Computed values

| compound | symmetry | functional | remark | result |
|---|---|---|---|---|
| Cu | R3̄m, no. 166 | r2SCAN+D3(BJ) | - | cell volume V (hexagonal axes, 9 atoms) 100.5 Å³ |
| AlSb | P63/mmc | TM | - | conventional cell volume (4 atoms) 90.39 Å³ |
| AgAlS₂ | P4̄m2, no. 115 | r²SCAN | - | unit cell volume 84.76 Å³; number of atoms in the cell 4 |
| Sr₃SiS | P3m1, no. 156 | r²SCAN | - | unit-cell volume (5 atoms) 175.3 Å³ |
| Ag2Cu7Al3 | Imm2 | r2SCAN+D3(BJ)-ATM | - | unit cell volume 310.9 Å³; number of formula units Z 2 |
| NiS | Fm3̄m, no. 225 | GGA-PBEsol | - | cell volume (8 atoms) 100.8 Å³; volume per atom 12.61 Å³ |
| Li₂PbNSb | P4/mmm, no. 123 | PBE+D3(BJ) | - | unit cell volume (Z = 1) 86.98 Å³ |
| FeCo3Pt | P21/m | GGA-PBEsol | - | cell volume V (10 atoms) 116.6 Å³ |
| MgCr7O12 | Im-3 | PBE+U | - | cell volume (40 atoms) 412.4 Å³; volume per atom 10.31 Å³ |
| La2CoCuSb4 | P-4m2 | revPBE | doubtful | cell volume V (Z = 1) 206.4 Å³ |
| EuCuTeF | P4/nmm, no. 129 | SevenNet-l3i5 (machine-learned potential) | - | unit cell volume (Z = 2) 164.6 Å³ |
| Ni₄Au₂Ag₃ | C2/m, no. 12 | EAM (force field) | - | volume of the unit cell 263.6 Å³; number of formula units Z 2 |
| Sr₂NpO₄ | Pbam, no. 55 | r²SCAN | - | unit cell volume 228.1 Å³; number of formula units Z 2; volume per atom 16.29 Å³ |
| Ag5In | C2/m | HSE | - | volume of the unit cell (12 atoms) 220.3 Å³ |
| Co₂Au₂Se₅ | P2₁/m, no. 11 | r2SCAN+rVV10 | - | cell volume 1442 Å³; number of atoms in the cell 72; volume per atom 20.03 Å³ |
| cubic GeTe | Fm-3m | GGA-PBEsol | - | unit-cell volume 205.9 Å³; number of atoms in the cell 8; volume per atom 25.73 Å³ |
| In₃SbAs₂ | Cmc2₁, no. 36 | r²SCAN | - | unit cell volume 733.8 Å³; number of atoms in the cell 24 |
| BaNbPt₄ | F4̄3m, no. 216 | PET-OMat-S (machine-learned potential) | - | unit cell volume (24 atoms) 469.9 Å³ |
| LaMnSbO₆ | P312, no. 149 | r²SCAN | - | unit cell volume 118.8 Å³; number of atoms in the cell 9; volume per atom 13.20 Å³ |
| Y3Pd4Sn | Pm | r²SCAN | - | unit cell volume (Z = 1) 169.0 Å³ |
| RbBaAgVSe4 | I-4 | PET-OMat-S (machine-learned potential) | - | volume of the conventional unit cell 496.4 Å³; number of atoms in the cell 16 |
| BiHgO₃ | R3̄c, no. 167 | r²SCAN | - | volume of the unit cell (hexagonal axes) 444.9 Å³; number of formula units Z 6; volume per atom 14.83 Å³ |
| Li2Fe(PO4)2 | P-1 | r2SCAN+U | - | cell volume V 143.1 Å³; number of formula units Z 1 |
| BaTiP₂ | R3̄m, no. 166 | r²SCAN | - | unit cell volume (hexagonal axes) 273.5 Å³; number of formula units Z 3 |